According to HSE06, Mg3Te2Se (space group Cc) has an enthalpy of formation of -1.16 eV per atom. At the r²SCAN+U level, SrMnO$_{2}$(SO$_{4}$) (space group P$\bar{1}$) shows an enthalpy of formation of -2.22 eV per atom. At the r²SCAN+rVV10 level, Bi$_{4}$Te$_{5}$Se (space group R$\bar{3}$m) shows an enthalpy of formation of -0.31 eV per atom. According to r²SCAN+U, a random alloy of La$_{0.375}$Y$_{0.625}$VO$_{3}$ (space group P2$_{1}$/c) has an enthalpy of formation of -3.26 eV per atom. According to HSE06, Ag$_{2}$SnAs$_{2}$ (space group P$\bar{3}$m1) (remark: doubtful: it includes the strain energy of another functional's geometry) has an enthalpy of formation of 0.09 eV per atom. At the r2SCAN level, Ca$_{3}$Ag$_{4}$In (space group P4/mmm) shows an enthalpy of formation of -0.27 eV per atom. According to TM, BaLaCuS$_{2}$Se (space group Cmcm) (remark: doubtful: it includes the strain energy of another functional's geometry) has an enthalpy of formation of -1.75 eV per atom. According to r2SCAN, Ag$_{2}$SnTe$_{2}$Se (space group Cc) has an enthalpy of formation of -0.19 eV per atom. According to r²SCAN+rVV10, Ge$_{2}$TeSe (space group R$\bar{3}$m) has an enthalpy of formation of -0.08 eV per atom. At the r²SCAN+rVV10 level, Y$_{6}$SnAs$_{2}$Se$_{3}$ (space group C2/m) shows an enthalpy of formation of -1.82 eV per atom. At the r2SCAN level, Ga$_{2}$S$_{2}$Se (space group Imm2) shows an enthalpy of formation of -0.78 eV per atom. According to r2SCAN, Ca2TiSe4 (space group Fd-3m) has an enthalpy of formation of -1.72 eV per atom. According to r2SCAN, MoMnCo21B6 (space group F-43m) has an enthalpy of formation of -0.12 eV per atom. According to r2SCAN, KCeCoS$_{3}$ (space group Cmcm) has an enthalpy of formation of -1.58 eV per atom. At the r2SCAN level, mercury(II) metavanadate (HgV$_{2}$O$_{6}$) (space group Pbca) shows an enthalpy of formation of -2.05 eV per atom. At the LDA level, HfZr$_{4}$Zn$_{3}$ (space group P4/mmm) (remark: doubtful: it includes the strain energy of another functional's geometry) shows an enthalpy of formation of -0.22 eV per atom. At the r2SCAN level, Mn3Al9Si (space group P63/mmc) shows an enthalpy of formation of -0.23 eV per atom. At the vdW-DF-cx level, tetragonal pentamolybdenum trisilicide (space group I4/mcm) shows an enthalpy of formation of -0.42 eV per atom. In the lab, Mo5Si3 (I4/mcm) shows a formation enthalpy of -66 kcal/mol (298 K). According to r2SCAN, Sc$_{2}$Nb$_{4}$Sn$_{3}$C$_{3}$ (space group C2/c) has an enthalpy of formation of -0.63 eV per atom. At the r2SCAN level, La$_{2}$Pt$_{5}$B (space group I4mm) shows an enthalpy of formation of -0.98 eV per atom. At the r2SCAN level, bütschliite K$_{2}$Ca(CO$_{3}$)$_{2}$ shows an enthalpy of formation of -2.17 eV per atom. At the PET-OMAD-S (machine-learned potential) level, InGa$_{3}$P$_{2}$Sb$_{2}$ (space group R3m) shows an enthalpy of formation of -0.14 eV per atom. At the r2SCAN level, BaSrPd$_{4}$Si$_{2}$ (space group P$\bar{6}$m2) shows an enthalpy of formation of -0.72 eV per atom. At the HSE06 level, CsRbHfF$_{4}$Br$_{2}$ (space group Cm) (superlattice, 1/1 stacking) (remark: doubtful: it relaxed to a cell whose proportions differ from the given one's by over 8%) shows an enthalpy of formation of -3.03 eV per atom.